DFT results

NbPSe (Immm, no. 71) / DFT (PBEsol) / unit cell volume: 204.0 Å³ / number of atoms in the cell: 12
Cu<sub>2</sub>MgGeTe<sub>4</sub> (I-42m, no. 121) / HSE06 hybrid DFT / volume of the unit cell: 458.6 Å³ / number of atoms in the cell: 16 / volume per atom: 28.66 Å³
NaSr<sub>4</sub>GdYAl(BO<sub>3</sub>)<sub>6</sub> (P1, no. 1) / r2SCAN0 / volume of the unit cell: 372.8 Å³ / number of atoms in the cell: 32 / volume per atom: 11.65 Å³
AuO2F (C2221) / r2SCAN+D3(BJ) / unit cell volume: 218.3 Å³ / number of formula units Z: 4
Ta2Nb3 (R-3m) / r2SCAN meta-GGA / cell volume V (hexagonal axes): 270.2 Å³ / number of formula units Z: 3
Mg<sub>5</sub>CdS<sub>2</sub>Se<sub>4</sub> (P1, no. 1) / HISS+SOC / volume of the conventional unit cell: 303.3 Å³ / number of formula units Z: 1
Pt<sub>2</sub>AuAl (P4/mmm, no. 123) / EAM (force field) (remark: doubtful: it relaxed to a cell whose proportions differ from the given one's by over 8%) / volume of the unit cell: 62.30 Å³ / number of formula units Z: 1
Ir<sub>2</sub>CuAl<sub>6</sub> (P-3m1, no. 164) / TM / volume of the conventional unit cell (Z = 1): 146.4 Å³